{"formula": "Y2Ir2O7", "sg": "Fd-3m", "xc": "DFT-r2SCAN", "heat capacity Cp at room temperature [J/(mol K)]": 216, "specific heat (300 K) [J/g·K]": 0.319, "Cel [J/(mol K)]": 2}
{"formula": "D03 CoFe3", "xc": "DFT-r2SCAN", "heat capacity Cp at room temperature [J/(mol K)]": 92.4, "specific heat (300 K) [J/g·K]": 0.408, "Cel [J/(mol K)]": 1.2}
{"formula": "orthorhombic WTe2", "xc": "r2SCAN+rVV10", "heat capacity Cp at room temperature [J/(mol K)]": 72.3, "specific heat (300 K) [J/g·K]": 0.165, "Cel [J/(mol K)]": 0.3}
{"formula": "nickelphosphide (Ni3P)", "xc": "DFT-r2SCAN", "heat capacity Cp at room temperature [J/(mol K)]": 93.2, "specific heat (300 K) [J/g·K]": 0.450, "Cel [J/(mol K)]": 1.6, "measured": "heat capacity = 87.79 J/(mol K) (298 K)"}
{"formula": "spinel Ir2CuS4", "xc": "DFT-r2SCAN", "heat capacity Cp at room temperature [J/(mol K)]": 159.6, "specific heat (300 K) [J/g·K]": 0.277, "Cel [J/(mol K)]": 2.8}
{"formula": "Rh6Ti2B", "sg": "Fm-3m", "xc": "DFT-r2SCAN", "heat capacity Cp at room temperature [J/(mol K)]": 206.1, "specific heat (300 K) [J/g·K]": 0.285, "Cel [J/(mol K)]": 3.6}
{"formula": "A15 AuZr3", "sg": "Pm-3n", "xc": "DFT-r2SCAN", "heat capacity Cp at room temperature [J/(mol K)]": 100.0, "specific heat (300 K) [J/g·K]": 0.213, "Cel [J/(mol K)]": 2.4}
{"formula": "ferrite (Fe)", "xc": "DFT-r2SCAN", "heat capacity Cp at room temperature [J/(mol K)]": 23.8, "specific heat (300 K) [J/g·K]": 0.426, "Cel [J/(mol K)]": 0.5, "measured": "heat capacity = 25.7 J/(mol K) (approximate)"}
{"formula": "GaZr2", "sg": "I4/mcm", "xc": "DFT-r2SCAN", "heat capacity Cp at room temperature [J/(mol K)]": 74.4, "specific heat (300 K) [J/g·K]": 0.295, "Cel [J/(mol K)]": 1.8}
{"formula": "Sn3Sc5", "sg": "P6_3/mcm", "xc": "DFT-r2SCAN", "heat capacity Cp at room temperature [J/(mol K)]": 196.0, "specific heat (300 K) [J/g·K]": 0.337, "Cel [J/(mol K)]": 3.2}
{"formula": "Cu2AgSbS4", "sg": "I-42m", "xc": "DFT-r2SCAN", "heat capacity Cp at room temperature [J/(mol K)]": 188.0, "specific heat (300 K) [J/g·K]": 0.387}
{"formula": "Co3N", "sg": "P6322", "xc": "DFT-r2SCAN", "heat capacity Cp at room temperature [J/(mol K)]": 86.8, "specific heat (300 K) [J/g·K]": 0.455, "Cel [J/(mol K)]": 2.0}